r²SCAN with spin–orbit coupling gives electrons as charge carriers in ZnSe (zinc selenide) in #160 a Seebeck coefficient at 600 K (doping 1e+18 per cm³) of -324 μV/K, a Seebeck coefficient at 600 K (doping 1e+19 per cm³) of -146 μV/K and a Seebeck coefficient at 600 K (doping 1e+20 per cm³) of -46 μV/K. r²SCAN+rVV10 shifted to the HSE06 gap gives RbZnScBr6 in P312 a refractive index at 589 nm (across c) of 1.89 and a refractive index at 589 nm (along c) of 1.84. r²SCAN+rVV10 predicts that Cs2Pa2Se5 in #64 has an energy above hull of 0.0 meV/atom, a cohesive energy of 4.87 eV/atom, a density of 6.70 g/cm³ and a formation energy with spin-orbit coupling of -1.671 eV/atom. r2SCAN meta-GGA predicts that face-centered cubic iridium has a root-mean-square Fermi velocity of 8.64 10⁵ m/s, a plasma frequency along a of 10.85 eV, a plasma frequency along b of 10.85 eV and a plasma frequency along c of 10.85 eV. r2SCAN meta-GGA gives MgZn2Sb2 in P-3m1 a states at the Fermi level of 0.11 per eV per atom. r²SCAN with spin–orbit coupling predicts that hole carriers in Ba3Lu2O6 in #139 has a Seebeck coefficient at 600 K (doping 1e+18 per cm³) of 754 μV/K, a Seebeck coefficient at 600 K (doping 1e+19 per cm³) of 556 μV/K, a Seebeck coefficient at 600 K (doping 1e+20 per cm³) of 358 μV/K and a Seebeck coefficient at 600 K (doping 1e+21 per cm³) of 172 μV/K. HSE06 with spin–orbit coupling predicts that In0.125Ga0.875As/AlAs0.75Sb0.25 on GaAs(001) has an electron barrier from the first layer into the second of 0.177 eV, a hole barrier from the first layer into the second of 0.139 eV, a computed first layer's gap of 1.09 eV and a computed second layer's gap of 1.41 eV. DFT (PBEsol) gives SrBi2Ga2O7 in #155 a volume of 17.2 Å³/atom. HSE06 hybrid DFT gives W2MoTe2Se2S2 in P3m1 a computed least direct gap of 0.27 eV and a computed band gap with spin-orbit coupling of 0.00 eV. WC gives CaCd2S3 in #12 a hole mass (harmonic mean over directions) of 0.475 m_e. r²SCAN+rVV10 predicts that C26H30N4S4 in #2 has a mean Bader basin volume (C) of 8.9 Å³, a mean Bader basin volume (H) of 6.7 Å³, a mean Bader basin volume (N) of 14.9 Å³ and a mean Bader basin volume (S) of 24.9 Å³. r2SCAN meta-GGA predicts that layered double perovskite La2CuSnO6 has a mean phonon frequency (La) of 129 cm-1, a mean phonon frequency (Cu) of 205 cm-1, a mean phonon frequency (Sn) of 217 cm-1 and a mean phonon frequency (O) of 383 cm-1. r²SCAN+U shifted to the HSE06 gap predicts that PbFe3(P2O7)2 in #14 has a refractive index at 589 nm (along b) of 1.80, a refractive index at 589 nm (at 38° from a) of 1.80 and a refractive index at 589 nm (at 16° from c) of 1.82. r²SCAN with spin–orbit coupling gives electrons as charge carriers in Sr3CrN3 in #176 (remark: The undoped crystal's own electrons and holes change the coefficient by 10 μV/K or more up to 10²⁰ per cm³ at 300 K, up to 10²¹ at 600 K and up to 10²¹ at 900 K, and the second set's often at heavier doping and lower temperature too. Those values, of which some even have their sign reversed, hang on the overlap, and on giving electrons and holes the same relaxation time. r2SCAN can close a real gap. HSE06 gives these bands no gap) a Seebeck coefficient at 900 K (doping 1e+18 per cm³) of -8 μV/K, a Seebeck coefficient at 900 K (doping 1e+19 per cm³) of -8 μV/K, a Seebeck coefficient at 900 K (doping 1e+20 per cm³) of -7 μV/K and a Seebeck coefficient at 900 K (doping 1e+21 per cm³) of 1 μV/K. r²SCAN with spin–orbit coupling gives FeRhAu in Cmcm an orbital moments (spins along a, Au) of 0.029 μB and an orbital moments (spins along c, Au) of 0.031 μB. HSE06 hybrid DFT predicts that Ta2Cr3Co in R-3m has a computed band gap of 0.00 eV.